Computed values

| compound | symmetry | functional | remark | result |
|---|---|---|---|---|
| YCuSnSe3 | Ama2 | BEEF-vdW | - | volume of the unit cell (Z = 4) 608.7 Å³ |
| Hf3Mo2N5 | Immm, orthorhombic | SevenNet-l3i5 (machine-learned potential) | - | volume of the unit cell (Z = 2) 225.4 Å³ |
| Fe7Pt2 | P-31m, trigonal | HSE06 | doubtful: the cells may be in different spin or electronic states, so their differences needn't come from the stated change | volume of the unit cell (Z = 1) 121.4 Å³ |
| wurtzite-stannite Cu2GeS4Zn | Pmn21, orthorhombic | r2SCAN | - | volume of the unit cell (16 atoms) 296.5 Å³ |
| Hg6S4SeTe | P3m1, trigonal | PBEsol | - | volume of the unit cell 328.2 Å³; number of atoms in the cell 12 |
| F2MgO5PV | Aea2, orthorhombic | r2SCAN | - | volume of the unit cell (80 atoms) 945.6 Å³; volume per atom 11.82 Å³ |
| RbBiO2 | C2/c | LDA | - | volume of the unit cell (Z = 4) 311.8 Å³ |
| O24P7V4 | P-1, triclinic | r2SCAN+U | - | volume of the unit cell (70 atoms) 878.5 Å³; volume per atom 12.55 Å³ |
| B2O6SnTi | R-3, rhombohedral | PBEsol | - | volume of the unit cell (hexagonal axes) 330.8 Å³; number of atoms in the cell 30; volume per atom 11.03 Å³ |
| B2Ba12Cr10O31 | P-6m2, hexagonal | r2SCAN+U | - | volume of the unit cell 801.4 Å³; number of formula units Z 1 |
| PbSiY2 | Amm2, orthorhombic | PBEsol | - | volume of the unit cell 196.0 Å³; number of formula units Z 2 |
| Ni2CuAl | Pmmn | r2SCAN | - | volume of the unit cell (Z = 2) 90.13 Å³ |